r2SCAN+D3(BJ)-ATM run on K2CdSnS4 (I-4) finished: cell volume V = 450.0 Å³, number of atoms in the cell = 16
PBEsol run on gamma''-iron mononitride finished: unit cell volume = 72.72 Å³, number of formula units Z = 4, volume per atom = 9.090 Å³
r²SCAN run on CdMgTe3Zn (P6_3mc) finished: cell volume V = 390.4 Å³, number of atoms in the cell = 12
LDA+U run on CKO5Pu (P6_3/mmc) finished: conventional cell volume = 203.8 Å³, number of formula units Z = 2